DFT results

CaB2TiO6 (R-3c) by DFT (PBEsol) => static dielectric constant 15.0
CoNiPd2 (P4/mmm) by r2SCAN meta-GGA => reflectance (450 nm) 63 %, reflectance (550 nm) 67 %, reflectance (633 nm) 69 %, reflectance (650 nm) 69 %
TlIn3F10 (Pmma), p-type transport by HSE06 with spin–orbit coupling => Seebeck coefficient at 900 K (doping 1e+18 per cm³) 787 μV/K, Seebeck coefficient at 900 K (doping 1e+19 per cm³) 589 μV/K, Seebeck coefficient at 900 K (doping 1e+20 per cm³) 390 μV/K, Seebeck coefficient at 900 K (doping 1e+21 per cm³) 189 μV/K
Ba2Cd2Sb3 (C2/m) by r2SCAN+rVV10 => mean on site force constant (Ba) 59 N/m, mean on site force constant (Cd) 60 N/m, mean on site force constant (Sb) 86 N/m
SrIrCuZn (R3m) by r2SCAN meta-GGA => states at Fermi level with spin-orbit coupling 0.43 per eV per atom
BiSn4TeSe2 (P2/m) by r2SCAN+rVV10 => volume 28.8 Å³ per atom
SnS (Cmc21) by r2SCAN with spin–orbit coupling => undoped Seebeck coefficient (a, 600 K) 234 μV/K, undoped Seebeck coefficient (a, 900 K) 61 μV/K, undoped Seebeck coefficient (b, 600 K) -780 μV/K, undoped Seebeck coefficient (b, 900 K) -579 μV/K, undoped Seebeck coefficient (c, 600 K) 601 μV/K, undoped Seebeck coefficient (c, 900 K) 298 μV/K
AgSn4(PO4)6 (P-1) by r2SCAN meta-GGA => electrons per atom (filled shells, Ag 4d) 9.5, band centre from the valence band top (filled shells, Ag 4d) -2.24 eV, electrons per atom (filled shells, Sn 5s) 0.6, band centre from the valence band top (filled shells, Sn 5s) -8.27 eV, electrons per atom (filled shells, Sn 5p) 0.9, band centre from the valence band top (filled shells, Sn 5p) -5.67 eV
LaRuRhP2 (I-4m2) by r2SCAN meta-GGA => electrons per atom (filled shells, La 5d) 2.1, band centre from the Fermi level (filled shells, La 5d) -2.94 eV, electrons per atom (filled shells, La 4f) 0.2, band centre from the Fermi level (filled shells, La 4f) -1.90 eV, electrons per atom (filled shells, Ru 4d) 7.4, band centre from the Fermi level (filled shells, Ru 4d) -3.30 eV
KNiPaO4 (Imma) by r2SCAN+U => nearest neighbours (Ni–O) 2.09 Å, nearest neighbours (Pa–O) 2.09 Å, nearest neighbours (K–O) 2.40 Å
Nb4Al2CN (P-3m1) by r2SCAN meta-GGA => resistivity times mean free path along worst axis 81.1 ×10⁻¹⁶ Ω m²
stannite-type Cu2MgSnS4, Mg antisite on the Cu site (MgCu), under the most favorable growth conditions for the defect by r2SCAN with HSE06 band edges (remark: further charges may be stable) => formation energy with Fermi level at valence band top (charge +1) -0.28 eV
C12H14MnN4O14 (P-1) by rVV10 => net magnetic moment 0.11 μB per atom
SrIrO3 (Cmcm) by HSE06 hybrid DFT => net magnetic moment 0.20 μB per atom
LiMn2IO6 (R3) by DFT (PBEsol) (remark: without LO-TO splitting) => highest zone-center phonon frequency 613 cm⁻¹
MoBO3 (P63/mmc) by HSE06 hybrid DFT => net magnetic moment 0.00 μB per atom